{"compound": "Tb3ONSe2", "space_group": "C2/m", "system": "Tb vacancy, site 4i at 0.19 0 0.68", "method": "r²SCAN with HSE06 band edges", "0–0 transition energy for electron capture starting from charge state -2 [eV]": 1.49, "lattice relaxation energy for electron capture by the -2 charge state [eV]": 0.64, "mean energy of the phonons coupled to electron capture by a center of charge -2 [meV]": 39, "lower-bound estimate of the Huang–Rhys parameter S for electron trapping in charge state -2": 16.5, "classical barrier for electron capture by multiphonon emission at a center of charge -2 [eV]": 0.28, "emission peak energy for radiative electron capture in charge state -2 [eV]": 0.85}
{"compound": "open-framework Si (Si24)", "space_group": "Cmcm", "system": "Si vacancy, site 8f at 0 0.03 0.09", "method": "r²SCAN with HSE06 band edges", "remark": "In silicon so small a cell misses the pairing of the vacancy's bonds, so +1 comes out stable, which it isn't, and in r2SCAN the levels were 0.4 eV off", "E_ZPL (hole capture, initial charge -1) [eV]": 0.71, "Franck-Condon shift dFC for capture of a hole by a center of charge -1 [eV]": 0.11, "average vibrational quantum for hole capture by a center of charge -1 [meV]": 31, "lower-bound estimate of the Huang–Rhys parameter S for hole trapping in charge state -1": 3.6, "classical barrier height Eb for nonradiative h⁺ capture at q = -1 [eV]": 0.82, "luminescence peak if a centre of charge -1 captures a hole radiatively [eV]": 0.60}
{"compound": "Cu2MgSiSe4", "space_group": "#31", "system": "aluminum-for-magnesium substitution (Al_Mg)", "method": "DD-RSH-CAM", "E_ZPL (hole capture, initial charge 0) [eV]": 2.39, "Franck-Condon shift dFC for capture of a hole by a center of charge 0 [eV]": 0.32, "average vibrational quantum for hole capture by a center of charge 0 [meV]": 32, "lower-bound estimate of the Huang–Rhys parameter S for hole trapping in charge state 0": 10.2, "classical barrier height Eb for nonradiative h⁺ capture at q = 0 [eV]": 3.34, "luminescence peak if a centre of charge 0 captures a hole radiatively [eV]": 2.07}
{"compound": "Li2ZnSnSe4", "space_group": "#7", "system": "aluminum-for-tin substitution (Al_Sn)", "method": "r²SCAN with HSE06 band edges", "0–0 transition energy for electron capture starting from charge state 0 [eV]": 1.98, "lattice relaxation energy for electron capture by the 0 charge state [eV]": 0.71, "mean energy of the phonons coupled to electron capture by a center of charge 0 [meV]": 26, "lower-bound estimate of the Huang–Rhys parameter S for electron trapping in charge state 0": 27.6, "classical barrier for electron capture by multiphonon emission at a center of charge 0 [eV]": 0.57, "emission peak energy for radiative electron capture in charge state 0 [eV]": 1.27}
{"compound": "ZnTe", "space_group": "F-43m", "system": "Te on Zn's site", "method": "r²SCAN+rVV10 with HSE06 band edges", "E_ZPL (hole capture, initial charge -1) [eV]": 1.42, "average vibrational quantum for hole capture by a center of charge -1 [meV]": 9}
{"compound": "ScOCl", "space_group": "#59", "system": "chlorine antisite on the oxygen site (Cl_O)", "method": "r²SCAN+rVV10 with HSE06 band edges", "remark": "further charges may be stable", "E_ZPL (hole capture, initial charge 0) [eV]": 4.30, "average vibrational quantum for hole capture by a center of charge 0 [meV]": 41, "luminescence peak if a centre of charge 0 captures a hole radiatively [eV]": 2.79, "emission FWHM at room temperature for hole capture in charge state 0 [eV]": 0.72}
{"compound": "PdSO4", "space_group": "#15", "system": "interstitial lithium atom (Li_i)", "method": "r²SCAN with HSE06 band edges", "remark": "further charges may be stable", "E_ZPL (hole capture, initial charge 0) [eV]": 1.90, "Franck-Condon shift dFC for capture of a hole by a center of charge 0 [eV]": 0.57, "average vibrational quantum for hole capture by a center of charge 0 [meV]": 77, "lower-bound estimate of the Huang–Rhys parameter S for hole trapping in charge state 0": 7.4, "classical barrier height Eb for nonradiative h⁺ capture at q = 0 [eV]": 0.77, "luminescence peak if a centre of charge 0 captures a hole radiatively [eV]": 1.33}
{"compound": "CaMgGe2O6", "space_group": "#15", "system": "europium-for-calcium substitution (Eu_Ca)", "method": "r²SCAN with HSE06 band edges", "E_ZPL (hole capture, initial charge 0) [eV]": 3.24, "Franck-Condon shift dFC for capture of a hole by a center of charge 0 [eV]": 0.76, "average vibrational quantum for hole capture by a center of charge 0 [meV]": 56, "lower-bound estimate of the Huang–Rhys parameter S for hole trapping in charge state 0": 13.6, "classical barrier height Eb for nonradiative h⁺ capture at q = 0 [eV]": 2.04, "luminescence peak if a centre of charge 0 captures a hole radiatively [eV]": 2.49}
{"compound": "CaZn2As2", "space_group": "P-3m1", "system": "interstitial Zn", "method": "r²SCAN with HSE06 band edges", "remark": "further charges may be stable", "0–0 transition energy for electron capture starting from charge state +1 [eV]": 0.77, "lattice relaxation energy for electron capture by the +1 charge state [eV]": 0.12, "emission peak energy for radiative electron capture in charge state +1 [eV]": 0.65, "full width at half maximum of the emission band at room temperature for electron capture at charge +1 [eV]": 0.18}
{"compound": "HgCdO2", "space_group": "R-3m", "system": "interstitial Hg", "method": "r²SCAN with HSE06 band edges", "remark": "further charges may be stable", "E_ZPL (hole capture, initial charge 0) [eV]": 1.16, "Franck-Condon shift dFC for capture of a hole by a center of charge 0 [eV]": 0.27, "average vibrational quantum for hole capture by a center of charge 0 [meV]": 31, "classical barrier height Eb for nonradiative h⁺ capture at q = 0 [eV]": 0.74, "luminescence peak if a centre of charge 0 captures a hole radiatively [eV]": 0.89, "emission FWHM at room temperature for hole capture in charge state 0 [eV]": 0.29}
{"compound": "2H-MoS2", "space_group": "P63/mmc", "system": "S on Mo's site", "method": "HSE06", "remark": "The perfect crystal gains by a distortion that a defect or a carrier set off in another calculation, so it is probably unstable at 0 K, and these numbers are for the undistorted form", "E_ZPL (hole capture, initial charge -1) [eV]": 0.81, "Franck-Condon shift dFC for capture of a hole by a center of charge -1 [eV]": 0.04, "luminescence peak if a centre of charge -1 captures a hole radiatively [eV]": 0.77, "emission FWHM at room temperature for hole capture in charge state -1 [eV]": 0.11}
{"compound": "CuAl3As2Se2", "space_group": "#115", "system": "oxygen-for-arsenic substitution (O_As)", "method": "r²SCAN with HSE06 band edges", "E_ZPL (hole capture, initial charge 0) [eV]": 1.02, "Franck-Condon shift dFC for capture of a hole by a center of charge 0 [eV]": 0.46, "average vibrational quantum for hole capture by a center of charge 0 [meV]": 29, "lower-bound estimate of the Huang–Rhys parameter S for hole trapping in charge state 0": 15.7, "classical barrier height Eb for nonradiative h⁺ capture at q = 0 [eV]": 0.17, "luminescence peak if a centre of charge 0 captures a hole radiatively [eV]": 0.56}
{"compound": "beta-GaS", "system": "missing gallium atom (v_Ga)", "method": "r²SCAN+rVV10 with HSE06 band edges", "remark": "further charges may be stable", "0–0 transition energy for electron capture starting from charge state 0 [eV]": 2.01, "lattice relaxation energy for electron capture by the 0 charge state [eV]": 0.14, "emission peak energy for radiative electron capture in charge state 0 [eV]": 1.87, "full width at half maximum of the emission band at room temperature for electron capture at charge 0 [eV]": 0.20}
{"compound": "Sr2ZnP2", "space_group": "#72", "system": "phosphorus interstitial (P_i)", "method": "r²SCAN+rVV10 with HSE06 band edges", "E_ZPL (hole capture, initial charge 0) [eV]": 0.78, "Franck-Condon shift dFC for capture of a hole by a center of charge 0 [eV]": 0.71, "average vibrational quantum for hole capture by a center of charge 0 [meV]": 26, "lower-bound estimate of the Huang–Rhys parameter S for hole trapping in charge state 0": 27.3, "classical barrier height Eb for nonradiative h⁺ capture at q = 0 [eV]": 0.00}
{"compound": "Zr3GeO8", "space_group": "#121", "system": "missing oxygen atom (v_O), 8i Wyckoff site with reduced coordinates (0.21, 0.21, 0.41)", "method": "r²SCAN with HSE06 band edges", "remark": "further charges may be stable", "0–0 transition energy for electron capture starting from charge state +1 [eV]": 3.22, "lattice relaxation energy for electron capture by the +1 charge state [eV]": 1.22, "mean energy of the phonons coupled to electron capture by a center of charge +1 [meV]": 54, "lower-bound estimate of the Huang–Rhys parameter S for electron trapping in charge state +1": 22.8, "classical barrier for electron capture by multiphonon emission at a center of charge +1 [eV]": 0.82, "emission peak energy for radiative electron capture in charge state +1 [eV]": 2.00}
{"compound": "Bi3ScO6", "space_group": "#148", "system": "scandium interstitial (Sc_i)", "method": "r²SCAN with HSE06 band edges", "remark": "further charges may be stable", "E_ZPL (hole capture, initial charge +1) [eV]": 1.96, "Franck-Condon shift dFC for capture of a hole by a center of charge +1 [eV]": 0.74, "luminescence peak if a centre of charge +1 captures a hole radiatively [eV]": 1.22, "emission FWHM at room temperature for hole capture in charge state +1 [eV]": 0.51}
{"compound": "Rb4Mg3H10", "space_group": "#64", "system": "scandium-for-magnesium substitution (Sc_Mg), site (0, 0.12, 0.84), multiplicity 8, Wyckoff letter f", "method": "r²SCAN with HSE06 band edges", "E_ZPL (hole capture, initial charge 0) [eV]": 2.86, "Franck-Condon shift dFC for capture of a hole by a center of charge 0 [eV]": 0.71, "average vibrational quantum for hole capture by a center of charge 0 [meV]": 123, "classical barrier height Eb for nonradiative h⁺ capture at q = 0 [eV]": 1.61, "luminescence peak if a centre of charge 0 captures a hole radiatively [eV]": 2.15, "emission FWHM at room temperature for hole capture in charge state 0 [eV]": 0.71}
{"compound": "berndtite (SnS2)", "space_group": "#164", "system": "antimony-for-tin substitution (Sb_Sn)", "method": "HSE06", "E_ZPL (hole capture, initial charge 0) [eV]": 1.59, "Franck-Condon shift dFC for capture of a hole by a center of charge 0 [eV]": 0.48, "average vibrational quantum for hole capture by a center of charge 0 [meV]": 34, "lower-bound estimate of the Huang–Rhys parameter S for hole trapping in charge state 0": 14.3, "classical barrier height Eb for nonradiative h⁺ capture at q = 0 [eV]": 0.64, "luminescence peak if a centre of charge 0 captures a hole radiatively [eV]": 1.11}
{"compound": "LaY7O12", "space_group": "#15", "system": "nickel-for-yttrium substitution (Ni_Y), site (0.22, 0.25, 0.72), multiplicity 8, Wyckoff letter f", "method": "r²SCAN with HSE06 band edges", "remark": "further charges may be stable", "0–0 transition energy for electron capture starting from charge state 0 [eV]": 3.67, "lattice relaxation energy for electron capture by the 0 charge state [eV]": 1.27, "mean energy of the phonons coupled to electron capture by a center of charge 0 [meV]": 63, "lower-bound estimate of the Huang–Rhys parameter S for electron trapping in charge state 0": 20.0, "classical barrier for electron capture by multiphonon emission at a center of charge 0 [eV]": 1.15, "emission peak energy for radiative electron capture in charge state 0 [eV]": 2.41}
{"compound": "PbTiO3", "space_group": "#15", "system": "nitrogen-for-oxygen substitution (N_O), site (0.1, 0.44, 0.92), multiplicity 8, Wyckoff letter f", "method": "r²SCAN with HSE06 band edges", "0–0 transition energy for electron capture starting from charge state 0 [eV]": 2.97, "lattice relaxation energy for electron capture by the 0 charge state [eV]": 0.83, "mean energy of the phonons coupled to electron capture by a center of charge 0 [meV]": 60, "lower-bound estimate of the Huang–Rhys parameter S for electron trapping in charge state 0": 13.9, "classical barrier for electron capture by multiphonon emission at a center of charge 0 [eV]": 1.37, "emission peak energy for radiative electron capture in charge state 0 [eV]": 2.14}
{"compound": "Ca3Ga2P4", "space_group": "#15", "system": "oxygen-for-phosphorus substitution (O_P), site (0.15, 0.09, 0.94), multiplicity 8, Wyckoff letter f", "method": "r²SCAN with HSE06 band edges", "remark": "further charges may be stable", "E_ZPL (hole capture, initial charge -1) [eV]": 0.91, "Franck-Condon shift dFC for capture of a hole by a center of charge -1 [eV]": 0.55, "average vibrational quantum for hole capture by a center of charge -1 [meV]": 28, "lower-bound estimate of the Huang–Rhys parameter S for hole trapping in charge state -1": 19.7, "classical barrier height Eb for nonradiative h⁺ capture at q = -1 [eV]": 0.06}
{"compound": "cubic In2O3", "system": "molybdenum-for-indium substitution (Mo_In), crystallographic site 24d, x/a = 0.28, y/b = 0, z/c = 0.25", "method": "r²SCAN with HSE06 band edges", "remark": "further charges may be stable", "E_ZPL (hole capture, initial charge +2) [eV]": 1.76, "Franck-Condon shift dFC for capture of a hole by a center of charge +2 [eV]": 0.77, "average vibrational quantum for hole capture by a center of charge +2 [meV]": 72, "lower-bound estimate of the Huang–Rhys parameter S for hole trapping in charge state +2": 10.7, "classical barrier height Eb for nonradiative h⁺ capture at q = +2 [eV]": 0.32, "luminescence peak if a centre of charge +2 captures a hole radiatively [eV]": 0.99}
{"compound": "cubic Y2O3", "space_group": "Ia-3", "system": "Sn on Y's site, site 8a at 0 0 0", "method": "r²SCAN with HSE06 band edges", "E_ZPL (hole capture, initial charge -1) [eV]": 3.61, "Franck-Condon shift dFC for capture of a hole by a center of charge -1 [eV]": 1.26, "average vibrational quantum for hole capture by a center of charge -1 [meV]": 48, "lower-bound estimate of the Huang–Rhys parameter S for hole trapping in charge state -1": 26.2, "classical barrier height Eb for nonradiative h⁺ capture at q = -1 [eV]": 1.09, "luminescence peak if a centre of charge -1 captures a hole radiatively [eV]": 2.35}
{"compound": "V2Te2O9", "space_group": "P21/c", "system": "Te on V's site, site 4e at -0.0 0.25 0.04", "method": "r²SCAN with HSE06 band edges", "E_ZPL (hole capture, initial charge 0) [eV]": 2.28, "Franck-Condon shift dFC for capture of a hole by a center of charge 0 [eV]": 0.67, "average vibrational quantum for hole capture by a center of charge 0 [meV]": 73, "luminescence peak if a centre of charge 0 captures a hole radiatively [eV]": 1.61}
{"compound": "TiSn3O8", "space_group": "#71", "system": "vanadium-for-tin substitution, 2b site (0, 0.5, 0.5)", "method": "HSE06", "E_ZPL (hole capture, initial charge -1) [eV]": 2.36, "Franck-Condon shift dFC for capture of a hole by a center of charge -1 [eV]": 0.94, "average vibrational quantum for hole capture by a center of charge -1 [meV]": 80, "lower-bound estimate of the Huang–Rhys parameter S for hole trapping in charge state -1": 11.7, "classical barrier height Eb for nonradiative h⁺ capture at q = -1 [eV]": 0.54, "luminescence peak if a centre of charge -1 captures a hole radiatively [eV]": 1.42}
{"compound": "CdGeN2", "space_group": "#122", "system": "germanium interstitial (Ge_i)", "method": "r²SCAN with HSE06 band edges", "remark": "further charges may be stable", "0–0 transition energy for electron capture starting from charge state +3 [eV]": 1.02, "lattice relaxation energy for electron capture by the +3 charge state [eV]": 0.63, "mean energy of the phonons coupled to electron capture by a center of charge +3 [meV]": 35, "classical barrier for electron capture by multiphonon emission at a center of charge +3 [eV]": 0.06}
{"compound": "MoTeO6", "space_group": "#148", "system": "cobalt-for-molybdenum substitution (Co_Mo)", "method": "r²SCAN with HSE06 band edges", "remark": "further charges may be stable", "E_ZPL (hole capture, initial charge -2) [eV]": 1.52, "Franck-Condon shift dFC for capture of a hole by a center of charge -2 [eV]": 0.40, "average vibrational quantum for hole capture by a center of charge -2 [meV]": 75, "lower-bound estimate of the Huang–Rhys parameter S for hole trapping in charge state -2": 5.3, "classical barrier height Eb for nonradiative h⁺ capture at q = -2 [eV]": 0.80, "luminescence peak if a centre of charge -2 captures a hole radiatively [eV]": 1.12}
{"compound": "Ba2B4Se13", "space_group": "#14", "system": "nitrogen-for-selenium substitution (N_Se), Wyckoff position 4e at (0.09, 0.12, 0.49)", "method": "r²SCAN with HSE06 band edges", "0–0 transition energy for electron capture starting from charge state 0 [eV]": 1.29, "lattice relaxation energy for electron capture by the 0 charge state [eV]": 0.48, "mean energy of the phonons coupled to electron capture by a center of charge 0 [meV]": 26, "classical barrier for electron capture by multiphonon emission at a center of charge 0 [eV]": 0.35, "emission peak energy for radiative electron capture in charge state 0 [eV]": 0.82, "full width at half maximum of the emission band at room temperature for electron capture at charge 0 [eV]": 0.38}
{"compound": "Ca2HfZrO6", "space_group": "#14", "system": "lanthanum-for-calcium substitution (La_Ca)", "method": "r²SCAN with HSE06 band edges", "remark": "further charges may be stable", "E_ZPL (hole capture, initial charge 0) [eV]": 5.30, "Franck-Condon shift dFC for capture of a hole by a center of charge 0 [eV]": 0.90, "average vibrational quantum for hole capture by a center of charge 0 [meV]": 69, "lower-bound estimate of the Huang–Rhys parameter S for hole trapping in charge state 0": 13.0, "classical barrier height Eb for nonradiative h⁺ capture at q = 0 [eV]": 5.37, "luminescence peak if a centre of charge 0 captures a hole radiatively [eV]": 4.40}
{"compound": "rhombohedral Al4C3", "space_group": "R-3m", "system": "C vacancy, site 6c at 0 0 0.22", "method": "r²SCAN with HSE06 band edges", "remark": "further charges may be stable", "E_ZPL (hole capture, initial charge +1) [eV]": 1.57, "Franck-Condon shift dFC for capture of a hole by a center of charge +1 [eV]": 0.39, "average vibrational quantum for hole capture by a center of charge +1 [meV]": 60, "lower-bound estimate of the Huang–Rhys parameter S for hole trapping in charge state +1": 6.5, "classical barrier height Eb for nonradiative h⁺ capture at q = +1 [eV]": 0.88, "luminescence peak if a centre of charge +1 captures a hole radiatively [eV]": 1.18}
{"compound": "4H-SiC", "space_group": "P63mc", "system": "interstitial Ar", "method": "r²SCAN with HSE06 band edges", "0–0 transition energy for electron capture starting from charge state +2 [eV]": 1.72, "lattice relaxation energy for electron capture by the +2 charge state [eV]": 0.43, "emission peak energy for radiative electron capture in charge state +2 [eV]": 1.29, "full width at half maximum of the emission band at room temperature for electron capture at charge +2 [eV]": 0.43}
{"compound": "chalcopyrite BeSiN2", "space_group": "I-42d", "system": "Si on N's site", "method": "r²SCAN with HSE06 band edges", "E_ZPL (hole capture, initial charge -1) [eV]": 3.80, "Franck-Condon shift dFC for capture of a hole by a center of charge -1 [eV]": 0.59, "average vibrational quantum for hole capture by a center of charge -1 [meV]": 104, "lower-bound estimate of the Huang–Rhys parameter S for hole trapping in charge state -1": 5.7, "classical barrier height Eb for nonradiative h⁺ capture at q = -1 [eV]": 4.33, "luminescence peak if a centre of charge -1 captures a hole radiatively [eV]": 3.21}